Simulation summary

At the r²SCAN level, Cu$_{2}$GaAlSe$_{2}$S$_{2}$ (C2) shows a density of 4.63 g cm⁻³, a decomposition energy ΔE$_{d}$ (compound minus competing phases) of 31 meV per atom and a cohesive energy per atom of 3.89 eV atom⁻¹.
According to r²SCAN, FeCoB$_{8}$ (P$\bar{4}$m2) has a density of 4.95 g cm⁻³, a decomposition energy ΔE$_{d}$ (compound minus competing phases) of 269 meV per atom, a cohesive energy per atom of 5.73 eV atom⁻¹ and a DOS at E$_{F}$ of 0.27 per eV per atom.